GaGd₃O₆ (Cmc2₁) | r²SCAN, with HSE06's ε∞ | maximum phonon frequency ω_max at Γ (with NAC): 679 cm-1 | Reststrahlen band width (Re ε < 0) within 770–1250 cm⁻¹: 0 cm-1